[r²SCAN] tetragonal nickel zinc carbide (Ni6Zn2C) (space group P4/mmm, No. 123): cell volume (Z = 1) = 95.49 Å³, volume per atom = 10.61 Å³
[HISS] rhombohedral potassium lithium niobium oxide (KLiNb2O6) (space group R3, No. 146): unit cell volume (hexagonal axes) = 373.0 Å³, number of formula units Z = 3
[r²SCAN] La2Au3Sn (space group Pmm2): unit cell volume (6 atoms) = 151.0 Å³
[LAK] rhombohedral yttrium silver selenide (YAgSe2) (space group R-3m, No. 166): volume of the conventional unit cell (hexagonal axes, 12 atoms) = 308.7 Å³, volume per atom = 25.72 Å³
[GGA-PBEsol] trigonal In4NSb3 (space group P3m1, No. 156): volume of the unit cell (8 atoms) = 235.7 Å³
[GGA-PBEsol] orthorhombic In2AlGaP3As (space group Amm2, No. 38): cell volume V (16 atoms) = 373.3 Å³
[r²SCAN] orthorhombic Zr3NiIr2In2Al (space group Amm2, No. 38): unit cell volume = 322.9 Å³, number of atoms in the cell = 18, volume per atom = 17.94 Å³
[r²SCAN+rVV10] tetragonal tin antimonide (SnSb2) (space group P4/mmm, No. 123): cell volume V = 85.95 Å³, number of formula units Z = 1
[r²SCAN] orthorhombic Ag2SnS2Se (space group Cmc2_1, No. 36): unit cell volume = 614.5 Å³, number of atoms in the cell = 24
[r²SCAN] 2H-Si0.5Ge0.5: unit-cell volume = 85.56 Å³, number of atoms in the cell = 4
[rVV10] cubic SrPbGe2O6 (space group Fm-3m, No. 225): volume of the conventional unit cell (Z = 4) = 476.7 Å³
[SevenNet-l3i5 (machine-learned potential)] La2TiN2Te2 (space group I4/mmm): cell volume V = 321.8 Å³, number of formula units Z = 2